Computed values

AlTi2N (R-3m) by r²SCAN => per-atom electron population of the occupied Ti(3d) states 2.7, titanium 3d band centre (filled states only, Fermi level at zero) -2.56 eV, per-atom electron population of the occupied Al(3p) states 2.4, aluminum 3p band centre (filled states only, Fermi level at zero) -3.16 eV, per-atom electron population of the occupied N(2p) states 4.1, nitrogen 2p band centre (filled states only, Fermi level at zero) -5.60 eV
InBiGeO5 (C2/c) by r²SCAN => per-atom electron population of the occupied O(2p) states 5.0, barycentre of the filled part of the O 2p band referenced to the valence band edge E_v -2.13 eV
Ga10NiLa2 (I4/mmm) by r²SCAN => per-atom electron population of the occupied Ga(4s) states 1.0, gallium 4s band centre (filled states only, Fermi level at zero) -7.01 eV, per-atom electron population of the occupied Ga(4p) states 2.1, gallium 4p band centre (filled states only, Fermi level at zero) -3.81 eV
K3UNb2O9 (P-3m1) by r2SCAN+U => per-atom electron population of the occupied Nb(4d) states 2.5, barycentre of the filled part of the Nb 4d band referenced to the valence band edge E_v -4.33 eV, per-atom electron population of the occupied O(2p) states 4.8, barycentre of the filled part of the O 2p band referenced to the valence band edge E_v -2.86 eV
Hf2Y2N3 (C2/m) by r²SCAN => per-atom electron population of the occupied Y(4d) states 1.8, yttrium 4d band centre (filled states only, Fermi level at zero) -2.75 eV, per-atom electron population of the occupied Hf(5d) states 2.4, hafnium 5d band centre (filled states only, Fermi level at zero) -3.08 eV, per-atom electron population of the occupied N(2p) states 4.1, nitrogen 2p band centre (filled states only, Fermi level at zero) -4.52 eV
La3Au4Zn4 (Immm) by r²SCAN => per-atom electron population of the occupied Zn(3d) states 10, zinc 3d band centre (filled states only, Fermi level at zero) -7.46 eV
Cs3Nb2Br9 (P63/mmc) by r2SCAN+rVV10 => per-atom electron population of the occupied Cs(5p) states 6.0, barycentre of the filled part of the Cs 5p band referenced to the valence band edge E_v -8.38 eV, per-atom electron population of the occupied Nb(4d) states 3.9, per-atom electron population of the occupied Br(4p) states 5.4, barycentre of the filled part of the Br 4p band referenced to the valence band edge E_v -3.36 eV
Y6Si2SbSe3 (C2/m) by r2SCAN+rVV10 => per-atom electron population of the occupied Sb(5p) states 3.9, antimony 5p band centre (filled states only, Fermi level at zero) -2.69 eV, per-atom electron population of the occupied Se(4p) states 4.7, selenium 4p band centre (filled states only, Fermi level at zero) -4.46 eV
MoUB4 (Pbam) by r²SCAN => per-atom electron population of the occupied B(2p) states 2.3, boron 2p band centre (filled states only, Fermi level at zero) -4.47 eV
ScNiP2 (P4/nmm) by r²SCAN => per-atom electron population of the occupied Sc(3d) states 2.0, scandium 3d band centre (filled states only, Fermi level at zero) -2.82 eV, per-atom electron population of the occupied Ni(3d) states 8.9, nickel 3d band centre (filled states only, Fermi level at zero) -2.62 eV, per-atom electron population of the occupied P(3p) states 3.7, phosphorus 3p band centre (filled states only, Fermi level at zero) -4.29 eV
K2B4O5(OH)4·H2O (P-1) by r²SCAN => per-atom electron population of the occupied O(2p) states 5.0, barycentre of the filled part of the O 2p band referenced to the valence band edge E_v -2.87 eV
Au2LaBa (P4/mmm) by r²SCAN => per-atom electron population of the occupied Au(5d) states 9.7, gold 5d band centre (filled states only, Fermi level at zero) -4.77 eV